{"formula": "Cs2 Ge2 O6 Zn1", "sg": "C2221, No. 20", "xc": "r2SCAN", "E_f [eV/atom]": -1.9}
{"formula": "Bi1 Se3 Si1(10-17) slab", "sg": "R-3, No. 148", "case": "terminated by Se over Se (out of SiSe), Si (out of SiSe), BiSe and Se", "xc": "r²SCAN+rVV10", "Δz of surface Se (positive away from the slab center) [Å]": -0.01}
{"formula": "Ti2GaO", "sg": "P63/mmc", "xc": "r2SCAN", "remark": "the magnetic order is undecided", "maximum local magnetic moment [Bohr magnetons]": 0.19, "spontaneous magnetization [T]": 0.00, "magnitude of the spin polarization at the Fermi level [%]": 0.00, "min(E_non-FM) − E_FM [meV per magnetic atom]": -1}
{"formula": "O9 P2 Sr1 V2", "sg": "Pnma, No. 62", "xc": "r²SCAN+U and HSE06", "total (electronic + ionic) dielectric constant": 9}
{"formula": "Mg1 Pd1 Pt1 Zr1", "sg": "F-43m, No. 216", "xc": "r2SCAN", "cell volume per atom [Å³ per atom]": 17}
{"formula": "Bi3 S6 Sb1", "sg": "P21/m, No. 11", "xc": "HSE06", "calculated minimum direct energy gap [eV]": 1.89}
{"formula": "Ga1 Pd9 V2", "sg": "P4/mmm, No. 123", "xc": "r2SCAN", "maximum integrated spin magnetization within an atomic sphere [Bohr magnetons]": 1.65}
{"formula": "Ge1 K2 O6 Po1", "sg": "R3, No. 146", "xc": "r2SCAN", "average volume of potassium atoms by Bader partitioning [Å^3]": 18.6, "average volume of germanium atoms by Bader partitioning [Å^3]": 6.5, "average volume of polonium atoms by Bader partitioning [Å^3]": 12.5, "average volume of oxygen atoms by Bader partitioning [Å^3]": 15.6}